ZrO$_2$(110) [Fm$\bar{3}$m] on a GdAlO$_3$(100) [Pnma] substrate | r2SCAN+rVV10 with HSE06 band edges (remark: 4f levels left out) | valence offset (film less substrate) 1.16 eV | conduction offset (film less substrate) -0.682 eV
ScAl$_3$N$_4$(010) [Cm] [wurtzite (11-20)] on a Tm$_2$O$_2$S(0001) [P$\bar{3}$m1] substrate | r2SCAN+rVV10 with HSE06 band edges (remark: 4f levels left out) | valence offset (film less substrate) -0.17 eV | conduction offset (film less substrate) 0.74 eV